First-principles data

1. PrMgRh [Pnma]: DFT (r2SCAN) energy above hull 0.0 meV/atom, states at Fermi level 0.48 per eV per atom, unenhanced Sommerfeld coefficient 3.39 mJ/(mol K²), density 6.70 g/cm³
2. TaZnO3F [P-1, #2]: DFT (r2SCAN) isochoric heat capacity (50 K) 23.4 J/(mol K), isochoric heat capacity (100 K) 55.2 J/(mol K), isochoric heat capacity (200 K) 96.0 J/(mol K), isochoric heat capacity (298 K) 116.4 J/(mol K), isochoric heat capacity (600 K) 138.6 J/(mol K), isochoric heat capacity (1000 K) 145.2 J/(mol K)
3. AlNiCu2 [Pmmn, #59]: DFT (r2SCAN) energy above hull 60 meV/atom, cohesive energy 4.29 eV/atom, states at Fermi level 0.37 per eV per atom, unenhanced Sommerfeld coefficient 3.48 mJ/(mol K²), density 7.59 g/cm³
4. Mn(N2H5)2(SO4)2 [P-1]: r2SCAN+U+rVV10 isochoric heat capacity (50 K) 52 J/(mol K), isochoric heat capacity (100 K) 125 J/(mol K), isochoric heat capacity (200 K) 220 J/(mol K), isochoric heat capacity (298 K) 282 J/(mol K), isochoric heat capacity (600 K) 410 J/(mol K), isochoric heat capacity (1000 K) 495 J/(mol K)
5. CdHf [P4/nmm, #129]: PET-OMAD-S (machine-learned potential) lowest optical phonon at the zone centre (negative if imaginary) 74.30 cm⁻¹, mean linear thermal expansion coefficient at 300 K 16.61 10⁻⁶/K, mean Grüneisen parameter at 300 K 2.103, heat capacity at constant pressure at 300 K 50.34 J/(mol K), entropy at 298.15 K 87.56 J/(mol K)
6. Al3Cu2FeZrHf2 [Amm2, #38]: DFT (r2SCAN) energy above hull 60 meV/atom, cohesive energy 5.02 eV/atom, states at Fermi level 0.69 per eV per atom, unenhanced Sommerfeld coefficient 14.76 mJ/(mol K²), density 8.14 g/cm³, formation energy with spin-orbit coupling -0.394 eV/atom
7. Ni6Fe5Mn [Cmmm, #65]: DFT (r2SCAN) energy above hull 30 meV/atom, cohesive energy 4.65 eV/atom, states at Fermi level 0.68 per eV per atom, unenhanced Sommerfeld coefficient 19.1 mJ/(mol K²), density 8.36 g/cm³
8. InZn3Pd12 [P4/mmm, #123]: DFT (r2SCAN) energy above hull 50 meV/atom, cohesive energy 3.85 eV/atom, states at Fermi level 0.95 per eV per atom, unenhanced Sommerfeld coefficient 35.8 mJ/(mol K²), density 11.07 g/cm³
9. AuPd2Ni2 [Pmmm, #47], 1 + 1 superlattice: PBEsol+DMFT electronic heat capacity coefficient γ 57.30 mJ/(mol K²)
10. TiV3Te8 [R-3m]: r2SCAN+rVV10 energy above hull 78 meV/atom, cohesive energy 3.85 eV/atom, states at Fermi level 0.36 per eV per atom, unenhanced Sommerfeld coefficient 10.2 mJ/(mol K²), density 6.27 g/cm³, formation energy with spin-orbit coupling -0.537 eV/atom
11. amorphous SiBC (atomic ratio Si:B:C = 70:13:17, ρ = 2.314 g/cm³): r2SCAN+rVV10 (remark: a learned potential made the glass) vibrational entropy at 300 K 1.98 k_B per atom, zero-point energy 76.3 meV/atom
12. Nb6TeSe [Pm-3, #200]: PBEsol+DMFT electronic heat capacity coefficient γ 12.944 mJ/(mol K²)
13. VNbCTe2 [P3m1, #156]: r2SCAN+rVV10 energy above hull 88 meV/atom, cohesive energy 5.39 eV/atom, states at Fermi level 0.24 per eV per atom, unenhanced Sommerfeld coefficient 2.80 mJ/(mol K²), density 7.32 g/cm³, formation energy with spin-orbit coupling -0.507 eV/atom
14. Ra2Si [Pnma, #62]: r2SCAN, harmonic ratio of the lowest phonon gap's upper edge to its lower (1 if there is no gap) by r2SCAN 1.68, zero-point energy by r2SCAN 16.5 meV per atom, vibrational entropy at 298 K by r2SCAN 155.4 J/(mol K)
15. Ti5Si2Sb2 [Cmce, #64]: DFT (r2SCAN) energy above hull 0.0 meV/atom, cohesive energy 4.93 eV/atom, states at Fermi level 0.63 per eV per atom, unenhanced Sommerfeld coefficient 13.41 mJ/(mol K²), density 5.69 g/cm³, formation energy with spin-orbit coupling -0.728 eV/atom
16. GaMg2 [P-62m, #189]: DFT (r2SCAN) energy above hull 0.0 meV/atom, cohesive energy 2.24 eV/atom, states at Fermi level 0.30 per eV per atom, unenhanced Sommerfeld coefficient 2.13 mJ/(mol K²), density 3.32 g/cm³ [experiment: GaMg2 (P-62c): density 3.25 g/cm³ (single crystal, X-ray density)]
17. Ca2TeO5 [C2/c, #15]: DFT (r2SCAN) vibrational entropy (50 K) 7.2 J/(mol K), vibrational entropy (100 K) 32.8 J/(mol K), vibrational entropy (200 K) 94.4 J/(mol K), vibrational entropy (298 K) 148.8 J/(mol K), vibrational entropy (600 K) 268.8 J/(mol K), vibrational entropy (1000 K) 365.6 J/(mol K)
18. SnAg2Te3 [Cmc2_1, #36]: r2SCAN+rVV10 isochoric heat capacity (50 K) 82.8 J/(mol K), isochoric heat capacity (100 K) 123.0 J/(mol K), isochoric heat capacity (200 K) 141.6 J/(mol K), isochoric heat capacity (298 K) 145.8 J/(mol K), isochoric heat capacity (600 K) 148.8 J/(mol K), isochoric heat capacity (1000 K) 149.4 J/(mol K)
19. GaZn2Ag2 [P4/mbm, #127]: DFT (r2SCAN) energy above hull 119 meV/atom, cohesive energy 2.23 eV/atom, states at Fermi level 0.25 per eV per atom, unenhanced Sommerfeld coefficient 2.90 mJ/(mol K²), density 8.11 g/cm³
20. InZnAgSe3 [Cm, #8]: r2SCAN+rVV10 vibrational entropy (50 K) 49.8 J/(mol K), vibrational entropy (100 K) 108.6 J/(mol K), vibrational entropy (200 K) 195.0 J/(mol K), vibrational entropy (298 K) 250.8 J/(mol K), vibrational entropy (600 K) 353.4 J/(mol K), vibrational entropy (1000 K) 429.0 J/(mol K)
21. ZrLu2O5 [Cmcm, #63]: PET-MAD, harmonic, on a structure that the potential relaxed and DFT didn't ratio of the lowest phonon gap's upper edge to its lower (1 if there is no gap) by a learned potential 1, zero-point energy by a learned potential 60.0 meV per atom, vibrational entropy at 298 K by a learned potential 173.6 J/(mol K)
22. IrNi5 [Cmmm], -1.5% biaxial strain in the (010) plane: PBEsol+DMFT electronic heat capacity coefficient γ 39.948 mJ/(mol K²)
23. Zr2Co3Ge [P63/mmc]: DFT (r2SCAN) energy above hull 95 meV/atom, cohesive energy 5.28 eV/atom, states at Fermi level 0.75 per eV per atom, unenhanced Sommerfeld coefficient 10.68 mJ/(mol K²), density 8.48 g/cm³
24. CuZn7 [Fm-3m]: DFT (r2SCAN) energy above hull 55 meV/atom, cohesive energy 1.77 eV/atom, states at Fermi level 0.30 per eV per atom, unenhanced Sommerfeld coefficient 5.68 mJ/(mol K²), density 7.93 g/cm³